Simulation summary

Zn2SnO4 (space group P4122) by r²SCAN => ab-plane hole mass 2.6 mₑ, mh* along c 8.3 mₑ
orthorhombic LiGdMnO3 (space group Cmcm) by r2SCAN+U => mh* along c 0.74 mₑ, hole mass along the a-axis 1.7 mₑ, m*h,b 40 mₑ
SbAsTeSe2 (space group R3m) by r2SCAN+rVV10 => ab-plane hole mass 0.27 mₑ, mh* along c 0.22 mₑ
orthorhombic Fe2(O2)F5 (space group Imma) by r2SCAN+U => mh* along c 0.17 mₑ
trigonal TlRhMo2O8 (space group P-3m1) by r²SCAN => ab-plane hole mass 1.9 mₑ, mh* along c 13 mₑ
triclinic BaAg2SnTeSe3 (space group P1) by r2SCAN+rVV10 => hole effective mass mh* at 23° from the (001) normal 0.25 mₑ, hole mass 12° off [1−1−1] 0.37 mₑ, hole mass 12° off [110] 0.69 mₑ
monoclinic PbHClF2 (space group P2_1/m) by r²SCAN => hole mass along the a-axis 1.1 mₑ, m*h,b 5.6 mₑ, effective mass of holes along c* 19 mₑ
CsTlAg2Cl4 (space group I222) by r2SCAN+rVV10 => m*h,b 0.57 mₑ, hole mass along the a-axis 0.65 mₑ, mh* along c 2.1 mₑ
orthorhombic BaHgSe2 (space group Pmc2_1) by r2SCAN+rVV10 => mh* along c 0.63 mₑ, hole mass along the a-axis 2.2 mₑ, m*h,b 3.3 mₑ
TlHg2MnCl8 (space group P-1) by r2SCAN+U+rVV10 => hole mass 11° off [1−11] 5.8 mₑ, hole mass 24° off [011] 6.5 mₑ, hole mass 23° off [10−1] 20 mₑ
trigonal NaPtAtO6 (space group P312) by r²SCAN => ab-plane hole mass 2.8 mₑ, mh* along c 3.8 mₑ
trigonal LiCrSnCl6 (space group P-31c) by r2SCAN+U => ab-plane hole mass 0.64 mₑ, mh* along c 0.61 mₑ
Li2SrNiH8 (space group P-3m1) by r²SCAN => ab-plane hole mass 0.50 mₑ, mh* along c 0.99 mₑ
monoclinic C12H15ClO3 (space group P2_1) by r2SCAN+rVV10 => m*h,b 3.2 mₑ, mh* (5° from a*) 4.7 mₑ, effective hole mass along a direction tilted 5° from the c axis 24 mₑ
monoclinic Tl2SrZrSe4 (space group P2/m) by r2SCAN+rVV10 => effective hole mass along a direction tilted 7° from the c axis 0.15 mₑ, m*h,b 0.42 mₑ, mh* (7° from a*) 0.45 mₑ
tetragonal ZnF2 by r²SCAN => ab-plane hole mass 2.4 mₑ, mh* along c 4.2 mₑ
hexagonal AuVSe2 (space group P6_3/mmc) by r²SCAN => ab-plane hole mass 2.8 mₑ, mh* along c 8.4 mₑ
tetragonal K2ZnSnSe4 (space group I-42m) by r2SCAN+rVV10 => ab-plane hole mass 0.83 mₑ, mh* along c 1.3 mₑ
orthorhombic CaSbO2I (space group Cmcm) by r²SCAN => hole mass along the a-axis 0.84 mₑ, mh* along c 1.5 mₑ, m*h,b 2.3 mₑ
C12H12Cl4N2O4 (space group C2/c) by r2SCAN+rVV10 => m*h,b 2.9 mₑ, mh* along c 6.0 mₑ
orthorhombic C8H6Br2O (space group P2_12_12_1) by r2SCAN+rVV10 => hole mass along the a-axis 6.8 mₑ
NaAgHfF6 (space group P-31c) by r²SCAN => ab-plane hole mass 14 mₑ, mh* along c 14 mₑ
BaLaSb2Te6 (space group P21/c) by r2SCAN+rVV10 => hole mass 17° off [10−1] 0.14 mₑ, m*h,b 2.2 mₑ, mh* (31° from a*) 2.9 mₑ
monoclinic C14H11CsO4 (space group C2/c) by r2SCAN+rVV10 => effective hole mass along a direction tilted 10° from the c axis 4.5 mₑ, m*h,b 4.6 mₑ, mh* (10° from a*) 18 mₑ
monoclinic Sr2CeThP4 (space group P2/m) by r2SCAN+rVV10 => m*h,b 0.71 mₑ, mh* (6° from a*) 0.84 mₑ, effective hole mass along a direction tilted 6° from the c axis 1.2 mₑ
trigonal YOF by r²SCAN => ab-plane hole mass 1.9 mₑ
triclinic C22H8F14N2O4 (space group P-1) by r2SCAN+rVV10 => hole mass along the a-axis 6.0 mₑ
monoclinic NaAgRe2O8 (space group C2/m) by r2SCAN+rVV10 => hole mass along the a-axis 2.8 mₑ, m*h,b 5.7 mₑ, effective mass of holes along c* 49 mₑ
rhombohedral Na3Tl3MnBr8 (space group R-3m) by r2SCAN+U+rVV10 => ab-plane hole mass 2.0 mₑ, mh* along c 0.37 mₑ
PrPmV2O8 (space group I-4m2) by r²SCAN => ab-plane hole mass 3.4 mₑ, mh* along c 7.2 mₑ